First-principles data

tetragonal Ga2 Ni1 Se4 in P-42m, tetragonal was studied in PET-OMat-S (machine-learned potential), where its lowest ω_opt(Γ) (< 0 if imaginary) equals 67.22 cm⁻¹.